DFT results

When Ta3V7FeAl (space group P3m1) is calculated with PBEsol, the unit cell volume (Z = 1) is 169.5 Å³.

When AgZnSn (space group F-43m) is calculated with PBEsol, the unit cell volume is 250.8 Å³, the number of formula units Z is 4 and the volume per atom is 20.90 Å³.

When tetragonal SrCaZn2Cl8 (space group I-4) is calculated with HSE06, the unit cell volume is 596.0 Å³ and the number of formula units Z is 2.

When monoclinic LiFeBr2I2 (space group C2) is calculated with HSE06, the unit cell volume (12 atoms) is 471.6 Å³.

We ran optB88-vdW on β-uranyl oxide and found that its unit cell volume (40 atoms) is 618.4 Å³.

When monoclinic potassium bisulfide (KHS) (space group P21/m) is calculated with PBEsol, the unit cell volume is 132.3 Å³ and the number of formula units Z is 2.

We ran MACE-MPA-0 (machine-learned potential) on tetragonal Hf2Pd (space group I4/mmm) and found that its unit cell volume is 116.7 Å³, its number of atoms in the cell is 6 and its volume per atom is 19.45 Å³.

When rhombohedral Ag4Pb (space group R-3m) is calculated with LDA, the unit cell volume (hexagonal axes, Z = 3) is 280.0 Å³.

We ran AM05 on Zr2N2S (space group I4/mmm) and found that its unit cell volume (Z = 2) is 202.7 Å³ and its volume per atom is 20.27 Å³.

When Ta2MoC3 (space group C2/m) is calculated with LDA, the unit cell volume is 253.6 Å³ and the number of atoms in the cell is 24.

When orthorhombic ordered W0.5Mo0.5O3 (space group Amm2) is calculated with PBEsol, the unit cell volume (16 atoms) is 223.9 Å³.

We ran PET-OMat-S (machine-learned potential) on FeF2 (space group P42/mnm) and found that its unit cell volume is 76.77 Å³ and its number of atoms in the cell is 6.

When monoclinic Cd4ZnHg3Se4Te4 (space group Cm) is calculated with Stillinger-Weber (force field), the unit cell volume is 963.8 Å³ and the number of formula units Z is 2.

We ran PBEsol on bixbyite-type thulium sesquisulfide and found that its unit cell volume (Z = 16) is 1892 Å³.

We ran PBE+rVV10L on cubic HfVMnOs (space group F-43m) and found that its unit cell volume (Z = 4) is 233.6 Å³.

When tetragonal MgPt6Ga (space group P4/mmm) is calculated with OFR2, the unit cell volume is 118.8 Å³ and the number of atoms in the cell is 8.

When K2BaTa2O7 (space group I4/mmm) is calculated with HSE06, the unit cell volume (Z = 2) is 353.7 Å³.

We ran r2SCAN on tetragonal Cu2InBS4 (space group I-4) and found that its unit cell volume is 279.2 Å³, its number of formula units Z is 2 and its volume per atom is 17.45 Å³.

When orthorhombic Hf2Ag3B3 (space group Cmcm) is calculated with r2SCAN, the unit cell volume (Z = 20) is 2139 Å³ and the volume per atom is 13.37 Å³.

We ran r2SCAN on tetragonal Ba2Pt4In3Sb (space group P-4m2) and found that its unit cell volume is 244.5 Å³ and its number of formula units Z is 1.

When hexagonal calcium zinc oxysulfide (CaZnOS) (space group P63mc) is calculated with BLYP, the unit cell volume is 147.8 Å³, the number of formula units Z is 2 and the volume per atom is 18.47 Å³.

We ran r2SCAN on orthorhombic RaZn2O3 (space group Immm) and found that its unit cell volume is 166.0 Å³, its number of formula units Z is 2 and its volume per atom is 13.83 Å³.

When monoclinic Ag11As (space group C2/m) is calculated with PBEsol, the unit cell volume (48 atoms) is 805.9 Å³.

We ran PBEsol on rhombohedral V3W3Ge2 (space group R32) and found that its unit cell volume (hexagonal axes, Z = 3) is 335.9 Å³.